Calculated properties

When BaCuGa [P213, cubic] is calculated with r²SCAN, the partial DOS of Ba 5d states at EF per eV and Ba atom is 0.30, the partial DOS of Cu 3d states at EF per eV and Cu atom is 0.040, the partial DOS of Ga 4s states at EF per eV and Ga atom is 0.014 and the partial DOS of Ga 4p states at EF per eV and Ga atom is 0.29.

We ran r²SCAN on Ba4Hg3In [I4/mmm, tetragonal] and found that its partial DOS of Ba 5d states at EF per eV and Ba atom is 0.73, its partial DOS of Hg 5d states at EF per eV and Hg atom is 0.013, its partial DOS of In 5s states at EF per eV and In atom is 0.043 and its partial DOS of In 5p states at EF per eV and In atom is 1.20.

We ran r²SCAN on PuZrAs2 [R-3m] and found that its partial DOS of Pu 6d states at EF per eV and Pu atom is 0.040, its partial DOS of Pu 5f states at EF per eV and Pu atom is 0.46, its partial DOS of Zr 4d states at EF per eV and Zr atom is 0.15, its partial DOS of As 4s states at EF per eV and As atom is 0.001 and its partial DOS of As 4p states at EF per eV and As atom is 0.023.

We ran r²SCAN+rVV10 on In3Te [P63/mmc, hexagonal] and found that its partial DOS of In 5s states at EF per eV and In atom is 0.092, its partial DOS of In 5p states at EF per eV and In atom is 0.29, its partial DOS of Te 5s states at EF per eV and Te atom is 0.047 and its partial DOS of Te 5p states at EF per eV and Te atom is 0.29.